First-principles data

Calculations on a neutral vacant La site in La3TiSb5 (No. 193) (lanthanum chemical potential at its upper limit) with r2SCAN+rVV10 yield a formation energy without structural relaxation of 4.54 eV and a net moment change of 0.0 μ_B.
Calculations on a neutral vacant Co site in CoPt5 (No. 65) (cobalt chemical potential at its upper limit) with r²SCAN yield a formation energy without structural relaxation of 1.20 eV and a net moment change of -3.9 μ_B.
Calculations on a neutral vacant Sr site in Sr5In3 (No. 140) (4c site (0, 0, 0), under Sr-rich conditions) with r²SCAN yield a formation energy without structural relaxation of 1.73 eV.
Calculations on a neutral vacant Ta site in TaCoP (No. 62) (tantalum chemical potential at its upper limit) with r²SCAN yield a formation energy without structural relaxation of 1.69 eV and a net moment change of -3.2 μ_B.
Calculations on a neutral vacant O site in Al2SiO5 (No. 58) (Wyckoff position 4g (0.1, 0.6, 0), O-rich limit) with r²SCAN yield a formation energy without structural relaxation of 6.89 eV and a net moment change of 0.0 μ_B.
Calculations on a neutral vacant Ni site in Heusler Ni2VGa (nickel chemical potential at its upper limit) with r²SCAN yield a formation energy without structural relaxation of 1.05 eV and a net moment change of 0.0 μ_B.
With r²SCAN, we obtain for a neutral vacant Ti site in Ruddlesden–Popper NaPrTiO4 (titanium chemical potential at its upper limit) a formation energy without structural relaxation of 16.99 eV and a change in total magnetization ΔM (4f moments not counted) of 2 μ_B.
With r²SCAN, we obtain for a neutral vacant La site in MgCu4Sn-type LaMgNi4 (lanthanum chemical potential at its upper limit) (remark: ends as Mg on La's site beside a vacancy of Mg) a formation energy without structural relaxation of 4.07 eV and a net moment change of 1.2 μ_B.
Calculations on a neutral vacant Al site in khatyrkite (copper dialuminide) (aluminum chemical potential at its upper limit) with r²SCAN yield a formation energy without structural relaxation of 1.43 eV and a net moment change of 0.0 μ_B.
Calculations on a neutral vacant Y site in Y3ScO6 (No. 148) (yttrium chemical potential at its upper limit) with r²SCAN yield a formation energy without structural relaxation of 15.59 eV and a net moment change of 1 μ_B.
Calculations on a neutral vacant Sc site in Sc2VO4(AsO4) (No. 119) (2c site (0, 0.5, 0.25), under Sc-rich conditions) with r²SCAN yield a formation energy without structural relaxation of 17.30 eV and a net moment change of 1 μ_B.
Calculations on a neutral Ba vacancy in Ba3Rh4Ge4 (I-43m) (Ba-rich) with r²SCAN yield a formation energy without structural relaxation of 2.83 eV and a net moment change of 0.0 μ_B.
Calculations on a neutral vacant Li site in LiSmCu2P2 (No. 164) (lithium chemical potential at its upper limit) with r²SCAN yield a formation energy without structural relaxation of 1.19 eV and a change in total magnetization ΔM (4f moments not counted) of 0.0 μ_B.
Calculations on a neutral Co vacancy in YCo9Si4 (I4/mcm) (site 4d at 0 0.5 0, Co-rich) with r²SCAN yield a formation energy without structural relaxation of 0.98 eV and a net moment change of 0.1 μ_B.
With r²SCAN, we obtain for a neutral vacant Pd site in Pd5B2 (No. 15) (8f (0.21, 0.07, 0.31), under palladium-rich growth conditions) a formation energy without structural relaxation of 1.91 eV and a net moment change of 0.0 μ_B.
Calculations on a neutral vacant Ni site in Zr4Ni2H9 (No. 2) (under Ni-rich conditions, 2i site with fractional coordinates 0.15, 0.85, 0.65) with r²SCAN yield a formation energy without structural relaxation of 1.70 eV and a net moment change of 0.0 μ_B.
Calculations on a neutral vacant P site in Mg2P2Se6 (No. 148) (phosphorus chemical potential at its upper limit) with r2SCAN+rVV10 (remark: ends as Se on P's site beside a vacancy of Se) yield a formation energy without structural relaxation of 5.68 eV and a net moment change of 1 μ_B.
With r²SCAN, we obtain for a neutral vacant Mo site in Gd2Mo4O15 (No. 2) (under Mo-rich conditions, 2i site with fractional coordinates 0.48, 0.07, 0.13) a formation energy without structural relaxation of 17.82 eV and a net moment change of 0.0 μ_B.
With r²SCAN, we obtain for a neutral vacant Hf site in HfZr4N (No. 15) (hafnium chemical potential at its upper limit) a formation energy without structural relaxation of 3.02 eV.
With r²SCAN, we obtain for a neutral vacant O site in SrGd2O4 (No. 62) (4c site (0.13, 0.25, 0.52), under O-rich conditions) a formation energy without structural relaxation of 7.00 eV and a net moment change of 0.0 μ_B.
With r²SCAN, we obtain for a neutral Si vacancy in BaPdSi (P213) (Si-rich) a formation energy without structural relaxation of 2.69 eV and a net moment change of 0.0 μ_B.
Calculations on a neutral As vacancy in Sr3AlAs3 (Cmce) (site 8f at 0 0.21 0.4, As-rich) with r2SCAN+rVV10 yield a formation energy without structural relaxation of 3.89 eV.
Calculations on a neutral vacant Bi site in graţianite (Bi2MnS4) (under Bi-rich conditions, 4i site with fractional coordinates 0.22, 0, 0.37) with r²SCAN yield a formation energy without structural relaxation of 3.46 eV and a net moment change of 1 μ_B.
Calculations on a neutral vacant Ba site in Ba2GaGeN (No. 11) (2e site (0.2, 0.25, 0.96), under Ba-rich conditions) with r2SCAN+rVV10 yield a formation energy without structural relaxation of 4.77 eV.
With r²SCAN, we obtain for a neutral vacant Si site in Fe2Al3Si (No. 227) (silicon chemical potential at its upper limit) a formation energy without structural relaxation of 1.97 eV and a net moment change of 0.0 μ_B.
Calculations on a neutral Pt vacancy in NiPtSi2 (P21/m) (Pt-rich) with r²SCAN yield a formation energy without structural relaxation of 3.12 eV.
With r²SCAN, we obtain for a neutral vacant Nb site in MgNb2S4 (No. 58) (niobium chemical potential at its upper limit) a formation energy without structural relaxation of 4.93 eV.
Calculations on a neutral vacant Co site in D019 MoCo3 (No. 194) (cobalt chemical potential at its upper limit) with r²SCAN yield a formation energy without structural relaxation of 1.96 eV and a net moment change of 1 μ_B.
With r²SCAN, we obtain for a neutral Cr vacancy in FeCr2Te4 (C2/m) (Cr-rich) a formation energy without structural relaxation of 1.54 eV.
With r2SCAN+rVV10, we obtain for a neutral Se vacancy in CdIn4As4Se (R3m) (Se-rich) a formation energy without structural relaxation of 3.24 eV and a net moment change of 0.0 μ_B.
With r²SCAN, we obtain for a neutral vacant Ni site in Ta3Ni2Si (No. 227) (nickel chemical potential at its upper limit) a formation energy without structural relaxation of 2.58 eV and a net moment change of 0.0 μ_B.
Calculations on a neutral vacant B site in magnesium heptaboride (No. 74) (Wyckoff position 8h (0, 0.08, 0.18), in the B-rich limit) with r²SCAN yield a formation energy without structural relaxation of 4.40 eV and a net moment change of 1 μ_B.